Calculated properties

LaMn2Si2B (P4/mmm) by r²SCAN -> E above hull 111 meV/atom, cohesive energy 4.81 eV per atom, density of states at the Fermi level 0.30 per eV per atom, γ_band 4.20 mJ/(mol K²), density 5.57 g/cm³
hexagonal Mg3Ni2PtIn3 (P-62m, no. 189) by r²SCAN -> E above hull 101 meV/atom, cohesive energy 3.34 eV per atom, density of states at the Fermi level 0.36 per eV per atom, γ_band 7.65 mJ/(mol K²), density 7.80 g/cm³, formation energy per atom including spin-orbit coupling -0.296 eV per atom
Rh4PdPt3 (C2/m) by r²SCAN -> E above hull 39 meV/atom, cohesive energy 5.35 eV per atom, density of states at the Fermi level 1.66 per eV per atom, γ_band 31.20 mJ/(mol K²), density 15.85 g/cm³, formation energy per atom including spin-orbit coupling 0.001 eV per atom
trigonal Y2Pt6B (P-3m1, no. 164) by r²SCAN -> E above hull 53 meV/atom, cohesive energy 6.39 eV per atom, density of states at the Fermi level 0.16 per eV per atom, γ_band 3.42 mJ/(mol K²), density 15.25 g/cm³, formation energy per atom including spin-orbit coupling -0.951 eV per atom
orthorhombic NbFeAs (Pnma, no. 62) by r²SCAN -> E above hull 135 meV/atom, cohesive energy 5.05 eV per atom, density of states at the Fermi level 0.55 per eV per atom, γ_band 3.93 mJ/(mol K²), density 8.44 g/cm³
cubic WFeRuZn (F-43m, no. 216) by r²SCAN -> E above hull 150 meV/atom, cohesive energy 5.06 eV per atom, density of states at the Fermi level 0.56 per eV per atom, γ_band 5.28 mJ/(mol K²), density 12.45 g/cm³, formation energy per atom including spin-orbit coupling 0.051 eV per atom
tetragonal YPt6In (P4/mmm, no. 123) by r²SCAN -> E above hull 0.0 meV/atom, cohesive energy 5.83 eV per atom, density of states at the Fermi level 0.73 per eV per atom, γ_band 13.76 mJ/(mol K²), density 17.09 g/cm³, formation energy per atom including spin-orbit coupling -0.709 eV per atom
tetragonal HfRuPdGa (I-4m2, no. 119) by r²SCAN -> E above hull 68 meV/atom, cohesive energy 5.59 eV per atom, density of states at the Fermi level 0.24 per eV per atom, γ_band 2.32 mJ/(mol K²), density 12.14 g/cm³, formation energy per atom including spin-orbit coupling -0.693 eV per atom
orthorhombic MgCuAl (Fmmm, no. 69) by r²SCAN -> E above hull 68 meV/atom, cohesive energy 3.21 eV per atom, density of states at the Fermi level 0.25 per eV per atom, γ_band 1.77 mJ/(mol K²), density 4.05 g/cm³
In6Se7 (P21/m) by r2SCAN+rVV10 -> E above hull 16 meV/atom, cohesive energy 3.32 eV per atom, density of states at the Fermi level 0.004 per eV per atom, γ_band 0.1 mJ/(mol K²), density 6.16 g/cm³
CaV2Ru3 (P4/mmm) by r²SCAN -> E above hull 71 meV/atom, cohesive energy 5.23 eV per atom, density of states at the Fermi level 0.64 per eV per atom, γ_band 9.00 mJ/(mol K²), density 7.99 g/cm³
tetragonal Ag2MgAlSe4 (I-4, no. 82) by r2SCAN+rVV10 -> E above hull 92 meV/atom, cohesive energy 3.50 eV per atom, density of states at the Fermi level 0.92 per eV per atom, γ_band 17.36 mJ/(mol K²), density 4.81 g/cm³
tetragonal Ti5Ru4Zn (P4/mmm, no. 123) by r²SCAN -> E above hull 12 meV/atom, cohesive energy 5.72 eV per atom, density of states at the Fermi level 0.21 per eV per atom, γ_band 5.1 mJ/(mol K²), density 8.08 g/cm³
monoclinic La8Cu2Al (C2/m, no. 12) by r²SCAN -> E above hull 24 meV/atom, cohesive energy 4.03 eV per atom, density of states at the Fermi level 0.76 per eV per atom, γ_band 19.7 mJ/(mol K²), density 6.30 g/cm³
triclinic Au8ZnAl2 (P-1, no. 2) by r²SCAN -> E above hull 8 meV/atom, cohesive energy 3.50 eV per atom, density of states at the Fermi level 0.22 per eV per atom, γ_band 5.6 mJ/(mol K²), density 14.94 g/cm³, formation energy per atom including spin-orbit coupling -0.239 eV per atom
Sr2Pd4In3Ge (P-4m2) by r²SCAN -> E above hull 67 meV/atom, cohesive energy 3.76 eV per atom, density of states at the Fermi level 0.47 per eV per atom, γ_band 11.1 mJ/(mol K²), density 7.46 g/cm³
monoclinic MnNi5Rh4 (C2/m, no. 12) by r²SCAN -> E above hull 58 meV/atom, cohesive energy 4.86 eV per atom, density of states at the Fermi level 1.09 per eV per atom, γ_band 25.7 mJ/(mol K²), density 10.21 g/cm³
Fe2MnAl (P4/mmm) by r²SCAN -> E above hull 141 meV/atom, cohesive energy 4.08 eV per atom, density of states at the Fermi level 0.52 per eV per atom, γ_band 4.88 mJ/(mol K²), density 6.26 g/cm³
hexagonal CaLaRh4Sn2 (P-6m2, no. 187) by r²SCAN -> E above hull 71 meV/atom, cohesive energy 4.93 eV per atom, density of states at the Fermi level 0.57 per eV per atom, γ_band 10.80 mJ/(mol K²), density 8.37 g/cm³, formation energy per atom including spin-orbit coupling -0.643 eV per atom
tetragonal SmIr2Si2 (P4/nmm, no. 129) by r²SCAN (remark: 4f levels left out) -> E above hull 27 meV/atom, density of states at the Fermi level 0.46 per eV per atom, γ_band 5.40 mJ/(mol K²), density 11.62 g/cm³, formation energy per atom including spin-orbit coupling -1.138 eV per atom
orthorhombic Ti5Ir (Cmmm, no. 65) by r²SCAN -> E above hull 51 meV/atom, cohesive energy 5.45 eV per atom, density of states at the Fermi level 0.84 per eV per atom, γ_band 11.94 mJ/(mol K²), density 7.36 g/cm³, formation energy per atom including spin-orbit coupling -0.358 eV per atom
tetragonal HfIr3Al2 (P4/mmm, no. 123) by r²SCAN -> E above hull 12 meV/atom, cohesive energy 6.87 eV per atom, density of states at the Fermi level 0.23 per eV per atom, γ_band 3.24 mJ/(mol K²), density 15.27 g/cm³, formation energy per atom including spin-orbit coupling -1.031 eV per atom
monoclinic PtAu2Sn2Bi2 (C2/m, no. 12) by r²SCAN -> E above hull 77 meV/atom, cohesive energy 3.51 eV per atom, density of states at the Fermi level 0.35 per eV per atom, γ_band 5.74 mJ/(mol K²), density 12.1 g/cm³, formation energy per atom including spin-orbit coupling -0.114 eV per atom
hexagonal Zr2Ta3Fe (P63/mmc, no. 194) by r²SCAN -> E above hull 23 meV/atom, cohesive energy 6.68 eV per atom, density of states at the Fermi level 0.73 per eV per atom, γ_band 10.32 mJ/(mol K²), density 11.53 g/cm³, formation energy per atom including spin-orbit coupling -0.037 eV per atom
cubic ScMgRhAu (F-43m, no. 216) by r²SCAN -> E above hull 92 meV/atom, cohesive energy 4.40 eV per atom, density of states at the Fermi level 0.58 per eV per atom, γ_band 5.44 mJ/(mol K²), density 9.04 g/cm³, formation energy per atom including spin-orbit coupling -0.765 eV per atom
MoPt4Cu (C2/m) by r²SCAN -> E above hull 65 meV/atom, cohesive energy 5.60 eV per atom, density of states at the Fermi level 0.67 per eV per atom, γ_band 9.42 mJ/(mol K²), density 17.67 g/cm³, formation energy per atom including spin-orbit coupling -0.207 eV per atom
tetragonal Sr2Pt4Sn3Bi (P-4m2, no. 115) by r²SCAN -> E above hull 32 meV/atom, cohesive energy 4.62 eV per atom, density of states at the Fermi level 0.45 per eV per atom, γ_band 10.7 mJ/(mol K²), density 10.58 g/cm³, formation energy per atom including spin-orbit coupling -0.734 eV per atom
orthorhombic MoIrPt2 (Pmm2, no. 25) by r²SCAN -> E above hull 84 meV/atom, cohesive energy 6.28 eV per atom, density of states at the Fermi level 0.67 per eV per atom, γ_band 6.36 mJ/(mol K²), density 18.83 g/cm³, formation energy per atom including spin-orbit coupling -0.235 eV per atom
Sr4As2N (I4/mmm) by r2SCAN+rVV10 -> E above hull 75 meV/atom, cohesive energy 3.81 eV per atom, density of states at the Fermi level 0.48 per eV per atom, γ_band 7.91 mJ/(mol K²), density 4.39 g/cm³
Mo5CoRh6 (Immm) by r²SCAN -> E above hull 60 meV/atom, cohesive energy 5.59 eV per atom, density of states at the Fermi level 0.64 per eV per atom, γ_band 18.0 mJ/(mol K²), density 11.28 g/cm³
tetragonal NiPdZn5 (P4/mmm, no. 123) by r²SCAN -> E above hull 96 meV/atom, cohesive energy 2.52 eV per atom, density of states at the Fermi level 0.33 per eV per atom, γ_band 5.53 mJ/(mol K²), density 8.21 g/cm³
Ca8CuAu2 (Cm) by r²SCAN -> E above hull 89 meV/atom, cohesive energy 2.79 eV per atom, density of states at the Fermi level 0.80 per eV per atom, γ_band 20.7 mJ/(mol K²), density 3.62 g/cm³, formation energy per atom including spin-orbit coupling -0.308 eV per atom